Simulation summary

## InYS₃ (P2₁/m)
r2SCAN+rVV10 results
vibrational entropy (50 K): 22.5 J/(mol K)
vibrational entropy (100 K): 59.0 J/(mol K)
vibrational entropy (200 K): 120.5 J/(mol K)
vibrational entropy (298 K): 164.5 J/(mol K)
vibrational entropy (600 K): 247.5 J/(mol K)
vibrational entropy (1000 K): 310.5 J/(mol K)

## ZnBe3Te4 (P-43m)
r²SCAN results
vibrational entropy (50 K): 30.4 J/(mol K)
vibrational entropy (100 K): 85.6 J/(mol K)
vibrational entropy (200 K): 174.4 J/(mol K)
vibrational entropy (298 K): 240.0 J/(mol K)
vibrational entropy (600 K): 368.8 J/(mol K)
vibrational entropy (1000 K): 468.8 J/(mol K)

## CrAgTeO₆ (Cc)
r²SCAN results
vibrational entropy (50 K): 11.7 J/(mol K)
vibrational entropy (100 K): 42.3 J/(mol K)
vibrational entropy (200 K): 108.0 J/(mol K)
vibrational entropy (298 K): 167.4 J/(mol K)
vibrational entropy (600 K): 299.7 J/(mol K)
vibrational entropy (1000 K): 408.6 J/(mol K)

## SrWN3 (P1)
r²SCAN results
vibrational entropy (50 K): 9.0 J/(mol K)
vibrational entropy (100 K): 31.0 J/(mol K)
vibrational entropy (200 K): 72.0 J/(mol K)
vibrational entropy (298 K): 106.0 J/(mol K)
vibrational entropy (600 K): 178.5 J/(mol K)
vibrational entropy (1000 K): 238.5 J/(mol K)

## Sr2P2TeO9 (P-1)
r²SCAN results
vibrational entropy (50 K): 25 J/(mol K)
vibrational entropy (100 K): 84 J/(mol K)
vibrational entropy (200 K): 193 J/(mol K)
vibrational entropy (298 K): 280 J/(mol K)
vibrational entropy (600 K): 476 J/(mol K)
vibrational entropy (1000 K): 641 J/(mol K)

## Ag2HgGeTe4 (I-4)
r2SCAN+rVV10 results
vibrational entropy (50 K): 96.0 J/(mol K)
vibrational entropy (100 K): 190.4 J/(mol K)
vibrational entropy (200 K): 313.6 J/(mol K)
vibrational entropy (298 K): 389.6 J/(mol K)
vibrational entropy (600 K): 527.2 J/(mol K)
vibrational entropy (1000 K): 628.8 J/(mol K)

## NaSmGeO4 (Pnma)
r²SCAN results
vibrational entropy (50 K): 11.2 J/(mol K)
vibrational entropy (100 K): 41.3 J/(mol K)
vibrational entropy (200 K): 102.9 J/(mol K)
vibrational entropy (298 K): 152.6 J/(mol K)
vibrational entropy (600 K): 258.3 J/(mol K)
vibrational entropy (1000 K): 343.7 J/(mol K)

## L12 RhMn₃
r²SCAN results
vibrational entropy (50 K): 7.6 J/(mol K)
vibrational entropy (100 K): 34.8 J/(mol K)
vibrational entropy (200 K): 86.4 J/(mol K)
vibrational entropy (298 K): 122.4 J/(mol K)
vibrational entropy (600 K): 189.6 J/(mol K)
vibrational entropy (1000 K): 240.4 J/(mol K)

## YSc3(BO3)4 (P-1)
r²SCAN results
vibrational entropy (50 K): 10 J/(mol K)
vibrational entropy (100 K): 56 J/(mol K)
vibrational entropy (200 K): 178 J/(mol K)
vibrational entropy (298 K): 288 J/(mol K)
vibrational entropy (600 K): 550 J/(mol K)
vibrational entropy (1000 K): 778 J/(mol K)

## SrGa2P2 (P63/mmc)
r²SCAN results
vibrational entropy (50 K): 13.5 J/(mol K)
vibrational entropy (100 K): 47.5 J/(mol K)
vibrational entropy (200 K): 108.5 J/(mol K)
vibrational entropy (298 K): 152.0 J/(mol K)
vibrational entropy (600 K): 235.0 J/(mol K)
vibrational entropy (1000 K): 298.0 J/(mol K)

## SrCaTi2O6 (Pmc21)
r²SCAN results
vibrational entropy (50 K): 10 J/(mol K)
vibrational entropy (100 K): 46 J/(mol K)
vibrational entropy (200 K): 129 J/(mol K)
vibrational entropy (298 K): 201 J/(mol K)
vibrational entropy (600 K): 353 J/(mol K)
vibrational entropy (1000 K): 475 J/(mol K)

## GaTaO4 (C2/m)
r²SCAN results
vibrational entropy (50 K): 7.2 J/(mol K)
vibrational entropy (100 K): 27.6 J/(mol K)
vibrational entropy (200 K): 74.4 J/(mol K)
vibrational entropy (298 K): 114.0 J/(mol K)
vibrational entropy (600 K): 202.2 J/(mol K)
vibrational entropy (1000 K): 274.2 J/(mol K)

## cubanite (Fe₂CuS₃) (Pnma)
r²SCAN results
vibrational entropy (50 K): 18.6 J/(mol K)
vibrational entropy (100 K): 56.4 J/(mol K)
vibrational entropy (200 K): 124.2 J/(mol K)
vibrational entropy (298 K): 175.2 J/(mol K)
vibrational entropy (600 K): 273.6 J/(mol K)
vibrational entropy (1000 K): 348.6 J/(mol K)
experiment: standard entropy 205 J/(mol K) (cubanite, 298 K)

## 1T-HfS2 (P-3m1)
r2SCAN+rVV10 results
vibrational entropy (50 K): 10.8 J/(mol K)
vibrational entropy (100 K): 28.8 J/(mol K)
vibrational entropy (200 K): 63.0 J/(mol K)
vibrational entropy (298 K): 88.5 J/(mol K)
vibrational entropy (600 K): 138.0 J/(mol K)
vibrational entropy (1000 K): 175.8 J/(mol K)

## sulvanite Cu3NbS4 (P-43m)
r²SCAN results
vibrational entropy (50 K): 26.4 J/(mol K)
vibrational entropy (100 K): 79.2 J/(mol K)
vibrational entropy (200 K): 172.8 J/(mol K)
vibrational entropy (298 K): 241.6 J/(mol K)
vibrational entropy (600 K): 372.8 J/(mol K)
vibrational entropy (1000 K): 472.8 J/(mol K)

## NiMg₂O₃ (C2/m)
r2SCAN+U results
vibrational entropy (50 K): 1.2 J/(mol K)
vibrational entropy (100 K): 11.4 J/(mol K)
vibrational entropy (200 K): 50.4 J/(mol K)
vibrational entropy (298 K): 90.6 J/(mol K)
vibrational entropy (600 K): 180.0 J/(mol K)
vibrational entropy (1000 K): 253.2 J/(mol K)